Simulation summary

| Compound | Functional | Remark | Result |
|---|---|---|---|
| Mo3Ga(110)/RuAl(110) | r2SCAN+rVV10 | - | work of separation 5.05 J/m²; shortest distance across 2.43 Å; contact potential -1.07 eV |
| PtGe(011)/TiS2(0001) | r2SCAN+rVV10 | this method failed a lab check: work of separation | work of separation 0.78 J/m² |
| ZrTe2(0001)/Ru(0001) | r2SCAN+rVV10 | - | work of separation 1.56 J/m²; shortest distance across 2.58 Å; contact potential -0.10 eV |
| Ti2GaN(0001)/KLuS2(0001) | r2SCAN+rVV10 | this method failed a lab check: work of separation | work of separation 0.369 J/m² |
| Y5Ge3(10-10)/hexagonal MoTe2(0001) | r2SCAN+rVV10 | this method failed a lab check: work of separation | work of separation 1.23 J/m² |
| PbS(100)/Cu2CdGeTe4(001) | r2SCAN+rVV10 | - | work of separation 0.54 J/m²; shortest distance across 2.27 Å |
| Fm-3m CoSi2(111) on P42/mnm SnO2(100) | r2SCAN+rVV10 | this method failed a lab check: work of separation | work of separation 2.09 J/m² |
| TaSb2(001)/BaB2Se6(001) | r2SCAN+rVV10 | this method failed a lab check: work of separation | work of separation 1.81 J/m² |
| Ca4As2O(001)/Bi4Ge3O12(100) | r2SCAN+rVV10 | - | work of separation 1.65 J/m²; shortest distance across 2.12 Å; interface dipole -1.61 eV |
| Pd4S(100)/NbAu2(11-20) | r2SCAN+rVV10 | - | work of separation 3.88 J/m²; shortest distance across 2.56 Å; contact potential -0.14 eV |
| P-4m2 AlInP2(001) [zincblende (100)] on I41/a BaMoO4(001) | r2SCAN+rVV10 | - | work of separation 0.801 J/m²; shortest distance across 2.37 Å; interface dipole 1.11 eV |
| SrY2O4(100)/WSe2(0001) | r2SCAN+rVV10 | - | work of separation 0.390 J/m²; shortest distance across 3.24 Å; interface dipole -0.369 eV |
| Cu3Al(100)/IrO2(100) | r2SCAN+rVV10 | - | work of separation 3.41 J/m²; shortest distance across 1.72 Å; contact potential -1.28 eV |
| Cr3C2(001)/LaCuO3(01-12) | r2SCAN+rVV10 | - | work of separation 6.14 J/m²; shortest distance across 1.78 Å; contact potential -1.57 eV |
| P63/mmc BN(0001) on F-43m ZnS(110) | r2SCAN+rVV10 | - | work of separation 0.26 J/m²; shortest distance across 3.30 Å; interface dipole -0.21 eV |
| Ta(110) on top of SrHfO3(001) (orthorhombic perovskite type) | r2SCAN+rVV10 | this method failed a lab check: a work of adhesion's change between two substrates | work of separation 2.17 J/m²; work of adhesion (at most twice the metal's surface energy) 2.17 J/m²; contact angle 104 degrees |
| TiSi2(010) (Cmcm)/GeAsSe(001) | r2SCAN+rVV10 | this method failed a lab check: work of separation | work of separation 1.66 J/m² |
| P-4m2 AlGaAs2(112) [zincblende (110)] on R-3m RbLaO2(10-14) | r2SCAN+rVV10 | - | work of separation 0.747 J/m²; shortest distance across 1.74 Å; interface dipole 2.14 eV |
| InSb(111)A/rhombohedral Al2O3(0001) | r2SCAN+rVV10 | - | work of separation 0.901 J/m²; shortest distance across 2.39 Å |
| Ti2AlC(0001)/4H SiC(0001)A | r2SCAN+rVV10 | this method failed a lab check: work of separation | work of separation 5.38 J/m² |
| Pnma PdSi(011) on R-3m Bi2Se3(0001) | r2SCAN+rVV10 | this method failed a lab check: work of separation | work of separation 0.749 J/m² |
| Ag(001) on V-ended V2AlC(0001) (211 MAX structure) | r2SCAN+rVV10 | - | work of separation 3.14 J/m²; work of adhesion (at most twice the metal's surface energy) 2.59 J/m²; contact angle 0 degrees; spacing 2.31 Å |
| Ge2Sb2Te5(0001)/hexagonal MoTe2(0001) | r2SCAN+rVV10 | - | work of separation 0.29 J/m²; shortest distance across 3.83 Å; interface dipole -0.02 eV |
| Pb(110)/Al5C3N(0001) | r2SCAN+rVV10 | this method failed a lab check: work of separation | work of separation 0.475 J/m² |